hexagonal Laves phase ScRu2; r2SCAN meta-GGA; zero-point volume expansion: 0.30 % of volume; 300 K volume: 16.26 Å³ per atom; theoretical density at a temperature of 300 K: 8.41 g/cm3; bulk modulus without zero-point or thermal effects: 204 GPa; bulk modulus of elasticity at 0 K: 202 GPa; bulk modulus of elasticity at room temperature: 198 GPa